Computed values

monoclinic C6H6CaCl2N2O (Pc, monoclinic) / r²SCAN+rVV10 and r²SCAN (remark: signs depend on the cell's orientation) / piezoelectric stress coefficient e31 0.02 C/m2 / piezoelectric stress coefficient e32 0.11 C/m2 / piezoelectric stress coefficient e33 0.05 C/m2 / piezoelectric stress coefficient e35 -0.02 C/m2
Ca2Bi10O17 (P1) / r²SCAN+rVV10 and r²SCAN (remark: signs depend on the cell's orientation) / piezoelectric stress coefficient e21 0.08 C/m2 / piezoelectric stress coefficient e22 0.40 C/m2 / piezoelectric stress coefficient e23 0.10 C/m2 / piezoelectric stress coefficient e24 0.05 C/m2 / piezoelectric stress coefficient e25 -0.20 C/m2 / piezoelectric stress coefficient e26 0.56 C/m2
monoclinic O6ScV2 (Cm, monoclinic) / r²SCAN+U and HSE06 (remark: signs depend on the cell's orientation) / piezoelectric stress coefficient e11 0.54 C/m2 / piezoelectric stress coefficient e12 -0.01 C/m2 / piezoelectric stress coefficient e13 0.11 C/m2 / piezoelectric stress coefficient e15 0.87 C/m2 / piezoelectric stress coefficient e24 1.19 C/m2 / piezoelectric stress coefficient e26 1.70 C/m2
tetragonal La3N11Si6 (P4bm, tetragonal) / r2SCAN meta-GGA (remark: signs depend on the cell's orientation) / piezoelectric stress coefficient e15 -0.54 C/m2 / piezoelectric stress coefficient e31 -0.30 C/m2 / piezoelectric stress coefficient e33 -1.69 C/m2
rhombohedral Ni5O15Sr6 (R32, rhombohedral) / r²SCAN+U and HSE06 (remark: signs depend on the cell's orientation) / piezoelectric stress coefficient e11 -0.13 C/m2 / piezoelectric stress coefficient e14 -0.11 C/m2
wurtzite BeTe / r2SCAN meta-GGA (remark: signs depend on the cell's orientation) / piezoelectric stress coefficient e15 0.10 C/m2 / piezoelectric stress coefficient e31 0.13 C/m2 / piezoelectric stress coefficient e33 -0.37 C/m2
monoclinic O9S3V (Cc, monoclinic) / r²SCAN+U and HSE06 (remark: signs depend on the cell's orientation) / piezoelectric stress coefficient e31 0.29 C/m2 / piezoelectric stress coefficient e32 0.62 C/m2 / piezoelectric stress coefficient e33 0.27 C/m2 / piezoelectric stress coefficient e35 -0.08 C/m2
monoclinic B3Ca4O10Y (Cm, monoclinic) / r2SCAN meta-GGA (remark: signs depend on the cell's orientation) / piezoelectric stress coefficient e11 0.25 C/m2 / piezoelectric stress coefficient e12 0.46 C/m2 / piezoelectric stress coefficient e13 -0.18 C/m2 / piezoelectric stress coefficient e15 0.24 C/m2 / piezoelectric stress coefficient e24 0.26 C/m2 / piezoelectric stress coefficient e26 0.62 C/m2
tetragonal Cu2GeMgSe4 (I-42m, tetragonal) / r2SCAN meta-GGA (remark: signs depend on the cell's orientation) / piezoelectric stress coefficient e14 -0.07 C/m2 / piezoelectric stress coefficient e36 -0.07 C/m2
triclinic BCrF6In (P1, triclinic) / r²SCAN+U and HSE06 (remark: signs depend on the cell's orientation) / piezoelectric stress coefficient e31 -0.12 C/m2 / piezoelectric stress coefficient e32 -0.09 C/m2 / piezoelectric stress coefficient e33 -0.23 C/m2 / piezoelectric stress coefficient e34 -0.13 C/m2 / piezoelectric stress coefficient e35 0.12 C/m2 / piezoelectric stress coefficient e36 0.08 C/m2
trigonal B2BiHO5 (P31, trigonal) / r2SCAN meta-GGA (remark: signs depend on the cell's orientation) / piezoelectric stress coefficient e11 -0.27 C/m2 / piezoelectric stress coefficient e14 0.44 C/m2 / piezoelectric stress coefficient e15 -0.84 C/m2 / piezoelectric stress coefficient e22 -0.22 C/m2 / piezoelectric stress coefficient e31 -1.47 C/m2 / piezoelectric stress coefficient e33 -2.72 C/m2